First-principles data

compound & symmetry & functional & result \\
\hline
C16H18O2 & C2/c & r²SCAN+rVV10 & E$_{hull}$ 160 meV atom⁻¹; crystal binding energy relative to isolated atoms 4.90 eV atom⁻¹; mass per unit volume 1.26 g/cm^3 \\
Mn$_{3}$AsN & P$\bar{4}$m2 & DFT (r2SCAN) & average volume per atom 13.8 Å3/atom \\
AlIrVTi & F$\bar{4}$3m & DFT (r2SCAN) & mean V spin moment together with the spin it induces in its surroundings 2.99 μ_B \\
Rh2CrAl & Fm-3m & DFT (r2SCAN) & optical reflectivity R at 450 nm 52 %; optical reflectivity R at 550 nm 58 %; optical reflectivity R at 633 nm 61 %; optical reflectivity R at 650 nm 61 % \\